First-principles data

According to PBE0, F_{O}–H_{i} in baddeleyite (ZrO2) (remark: at or just beyond a band edge in HSE06) has a transition level above valence band (0/-2) of 5.69 eV and a transition level below conduction band (0/-2) of 0.28 eV. According to r2SCAN, ZrS2 in #227 has an energy above hull of 8 meV/atom, a cohesive energy of 5.65 eV/atom and a density of 3.60 g/cm³. In the lab, ZrS2 (P-3m1) shows a cohesive energy of 5.98 eV per atom (heats of formation). In the lab, ZrS2 (hexagonal, P-3m1) shows a density of 3.87 g/cm³. According to r2SCAN, CuGd2RbS4 in #63 (absolute temperature 300 K) has a frequency below which heat is carried in 100 nm grains (50%) of 57 cm-1 and a frequency below which heat is carried in 100 nm grains (90%) of 104 cm-1. According to HSE06 + SOC, mobile holes (h⁺) in SnZrO4 in #15 has a highest power factor over relaxation time (300 K) of 12 ×10¹⁰ W/(m K² s), a highest power factor over relaxation time (600 K) of 36 ×10¹⁰ W/(m K² s) and a highest power factor over relaxation time (900 K) of 48 ×10¹⁰ W/(m K² s). According to r2SCAN+rVV10, SnGa2CdAs4 in #82 has a density of 5.56 g/cm³, an energy above competing phases of 18 meV/atom and a cohesive energy of 3.18 eV/atom. At the r2SCAN level, PdCu4Sn in F-43m shows a density of states within about 0.2 eV of the Fermi level of 0.474 states/eV per atom, a Drude plasma energy (mean over directions) of 6.080 eV and a resistivity times mean free path, ρλ (mean over directions) of 9.151 10⁻¹⁶ Ω m². According to r2SCAN+rVV10, P-4m2 InGaP2(112) [zincblende (110)] covered by Fm-3m lead telluride (110) has a work of separation of 0.49 J/m², a shortest distance across of 2.50 Å and an interface dipole of -0.67 eV. According to r2SCAN with HSE06 band edges, N_{O} in ScBiO4 in #65 (Wyckoff position 4j (0, 0.2, 0.5), chemical potentials set by the decomposition products) has a formation energy with Fermi level in mid gap of 5.76 eV.